First-principles data

Formula  Symmetry  Method  Calculated band gap [eV]
monoclinic InZr2N3  C2/m, monoclinic  GGA-PBEsol  0.00
monoclinic AgCrZrS4  P2/m, monoclinic  r²SCAN  0.90